1. ZrRhCuIn in F-43m, #216: DFT-r2SCAN (remark: metallic, and in good metals electrons carry most of the heat) bulk over shear modulus 3.40, longitudinal sound speed 4.82 km/s, transverse sound speed 2.21 km/s, mean sound speed 2.49 km/s, Debye temperature 290 K, minimum lattice thermal conductivity 0.78 W/(m K)
2. Mn2NiPd6 in Fmmm: DFT-r2SCAN (remark: metallic, and in good metals electrons carry most of the heat) bulk over shear modulus 2.78, longitudinal sound speed 4.77 km/s, transverse sound speed 2.35 km/s, mean sound speed 2.64 km/s, Debye temperature 324 K, minimum lattice thermal conductivity 0.89 W/(m K)